First-principles data

Task: estimate the r2SCAN+rVV10 with HSE06 band edges result for S replacing Cl in HgCd$_{3}$Cl$_{8}$ (space group R$\bar{3}$m) (site 18h at 0.16 0.84 0.58).
Answer: ZPL (e⁻ capture at q = 0) 2.21 eV, lattice relaxation energy for electron capture by the 0 charge state 0.71 eV, mean phonon energy of the q → q − 1 electron-capture transition with q = 0 21 meV, lower bound to the Huang-Rhys S factor for electron capture at a centre in charge state 0 34.0, classical barrier for electron capture by multiphonon emission at a center of charge 0 0.80 eV and PL peak position for radiative electron capture by the 0 charge state 1.50 eV

Task: estimate the r2SCAN + spin-orbit coupling result for AgAuP3 (space group C2/m) (remark: The undoped crystal's own electrons and holes change the coefficient by 10 μV/K or more up to 10¹⁸ per cm³ at 300 K, up to 10¹⁹ at 600 K and up to 10²⁰ at 900 K, and the second set's often at heavier doping and lower temperature too. Those values, of which some even have their sign reversed, hang on the gap, and on giving electrons and holes the same relaxation time. r2SCAN usually makes a gap too narrow. HSE06 gives these bands a gap of 0.56 eV).
Answer: intrinsic S at T = 300 K (DOS scattering model) -179 μV K⁻¹, intrinsic S at T = 600 K (DOS scattering model) -142 μV K⁻¹ and intrinsic S at T = 900 K (DOS scattering model) -123 μV K⁻¹

Q: What does r2SCAN give for NdPt5 (space group P6/mmm)?
A: The density of states at the Fermi level is 0.65 per eV per atom.

Task: estimate the r2SCAN+U+rVV10 result for AgCoF6 (space group P-1).
Answer: average on-site harmonic force constant for silver 437 N/m, average on-site harmonic force constant for cobalt 351 N/m and average on-site harmonic force constant for fluorine 134 N/m

Q: What does HSE06 give for ScGaAl2N4 (space group Pm) (Pm order with 46% unlike pairs)?
A: The calculated energy band gap is 4.53 eV.

Q: What does r2SCAN+U give for bismuth cobaltite (space group Cc)?
A: The magnetic moment per atom is 0.00 μ_B/atom.

Task: estimate the MN15-L result for Au$_{2}$AlGaSSe$_{3}$ (space group P1).
Answer: calculated minimum direct energy gap 2.267 eV

Task: estimate the r2SCAN+rVV10 result for Ag2MgSnSe4 (space group I-4).
Answer: hole eff. mass (ab plane) 1.0 m0 and hole effective mass along c 0.48 m0

Q: What does r2SCAN+rVV10 give for Sb replacing Pb in PbTi$_{3}$O$_{7}$ (space group P2$_{1}$/m) (1 in 4)?
A: The energy of substitution is 1.24 eV.

Task: estimate the HSE06 result for YAsO (space group Imm2).
Answer: calculated energy band gap 0.00 eV

Q: What does r2SCAN give for CeGdO$_{2}$Te (space group I4mm)?
A: The formation enthalpy is -3.19 eV/atom.

Q: What does r2SCAN+U+rVV10 give for NiTeI$_{2}$ (space group P2$_{1}$/m)?
A: The m$_{h}$* along b is 0.24 m0, the hole effective mass at 9° from [10$\bar{1}$] is 1.5 m0 and the hole effective mass at 23° from the normal to the bc plane is 2.3 m0.

Q: What does r2SCAN shifted to the HSE06 gap give for NaMg$_{2}$RuH$_{7}$ (space group P6$_{3}$/mmc)?
A: The n$_{o}$(589 nm) is 2.03 and the refractive index at 589 nm for light polarized along c is 1.94.

Task: estimate the r2SCAN+rVV10 result for LiSr2PuSe4 (space group P2/m).
Answer: magnetic moment per atom 0.00 μ_B/atom

Q: What does r2SCAN give for La$_{6}$Rh$_{2}$N (space group P2$_{1}$/c)?
A: The lanthanum 5d density of states at the Fermi energy per eV per lanthanum atom is 0.92, the lanthanum 4f density of states at the Fermi energy per eV per lanthanum atom is 0.081, the rhodium 4d density of states at the Fermi energy per eV per rhodium atom is 0.29 and the nitrogen 2p density of states at the Fermi energy per eV per nitrogen atom is 0.11.

Q: What does r2SCAN+U give for melilite-type Ba$_{2}$CoSi$_{2}$O$_{7}$?
A: The pressure derivative of the band gap is 24.3 meV/GPa, the calculated band-gap deformation potential dE_g/d ln V is -2.25 eV, the fractional change in magnetic moment per fractional change in volume is 0.02 and the B is 92.6 GPa.

Task: estimate the r2SCAN result for Y$_{2}$MgRu$_{2}$ (space group Immm).
Answer: fractional change in magnetic moment per fractional change in volume 4.31 and B 87.5 GPa

Q: What does r2SCAN give for ZrTi3Sb2P2 (space group P3m1)?
A: The average interband contribution to Im(ε) in the 800–2500 nm range is 35.

Task: estimate the r2SCAN result for Ta$_{3}$Nb$_{2}$ (space group I4/mmm).
Answer: formation enthalpy 0.00 eV/atom

Task: estimate the r2SCAN result for TaSbO$_{4}$ (space group Pnna).
Answer: formation enthalpy -2.42 eV/atom

Q: What does r2SCAN give for Sc3Ti5N8 (space group R-3m)?
A: The a-axis lattice constant is 6.116 Å, the c-axis length is 15.04 Å, the calculated density is 4.973 g/cc, the mean NN distance is 2.145 Å, the shortest Sc–neighbor distance in the first coordination shell is 2.204 Å and the largest Sc–ligand distance in the first coordination shell is 2.208 Å.

Q: What does HSE06 + spin-orbit coupling give for MgCuAs (space group P4/nmm)?
A: The Seebeck coefficient S of the undoped material at 300 K is 147 μV K⁻¹, the Seebeck coefficient S of the undoped material at 600 K is 99 μV K⁻¹ and the Seebeck coefficient S of the undoped material at 900 K is 73 μV K⁻¹.

Q: What does r2SCAN give for Nb$_{2}$Ni$_{3}$Rh$_{3}$ (space group Pmmm)?
A: The niobium 4d density of states at the Fermi energy per eV per niobium atom is 0.16, the nickel 3d density of states at the Fermi energy per eV per nickel atom is 0.66 and the rhodium 4d density of states at the Fermi energy per eV per rhodium atom is 0.50.

Q: What does r2SCAN+rVV10 shifted to the HSE06 gap give for Zr2Sb2S7 (space group Imm2)?
A: The refractive index n$_{a}$ at 589 nm is 3.33, the refractive index for 589 nm light polarised parallel to the b-axis is 3.94 and the refractive index at 589 nm for light polarized along c is 3.01.